{"compound": "Al3BC", "space_group": "P63/mmc", "system": "holes", "method": "r²SCAN+SOC", "remark": "The undoped crystal's own electrons and holes change the coefficient by 10 μV/K or more up to 10¹⁸ per cm³ at 600 K and up to 10¹⁹ at 900 K, and the second set's often at heavier doping and lower temperature too. Those values hang on the gap, and on giving electrons and holes the same relaxation time. r2SCAN usually makes a gap too narrow. HSE06 gives these bands a gap of 0.99 eV", "Seebeck coefficient at 300 K (doping 1e+18 per cm³) [μV/K]": 533, "Seebeck coefficient at 300 K (doping 1e+19 per cm³) [μV/K]": 336, "Seebeck coefficient at 300 K (doping 1e+20 per cm³) [μV/K]": 155, "Seebeck coefficient at 300 K (doping 1e+21 per cm³) [μV/K]": 39}